* Mg3BeB16 [Pm]: r2SCAN+rVV10 magnetic moment 0.00 μB per formula unit
* spinel CoRh2O4: r2SCAN+U magnetic moment 0.00 μB per formula unit
* Ba2TiMoO6 [Fm-3m]: r2SCAN magnetic moment 0.00 μB per formula unit
* CaCu4P2 [R-3m]: PBE magnetic moment 0.00 μB per formula unit
* CuZnPS4 [I-4]: HSE06 magnetic moment 0.00 μB per formula unit
* (HF)4(ClF) [P1]: r2SCAN+D4 magnetic moment 0.00 μB per formula unit
* Ti9N10 [P-4]: r2SCAN magnetic moment 0.00 μB per formula unit
* RbCuFeBr5 [P1]: r2SCAN+U+rVV10 magnetic moment 0.00 μB per formula unit
* GdLu3S6 [P21/m]: r2SCAN (remark: the magnetic order is undecided) magnetic moment 7.0 μB per formula unit
* Fe2CoPd [P4/mmm]: WC (remark: another spin order may be lower) magnetic moment 7.35 μB per formula unit
* Co2Mn3O8 [Pmn21]: HSE06 magnetic moment 3.00 μB per formula unit
* CrMo31O48 [R3]: r2SCAN+U magnetic moment 0.00 μB per formula unit
* VRhP [Pnma]: r2SCAN magnetic moment 0.00 μB per formula unit
* FeAuI4 [I-4]: r2SCAN+U+rVV10 magnetic moment 0.00 μB per formula unit
* GdInPo2 [R-3m]: r2SCAN+rVV10 magnetic moment 0.00 μB per formula unit
* NaSrTiRuO6 [P-1]: r2SCAN+U magnetic moment 0.00 μB per formula unit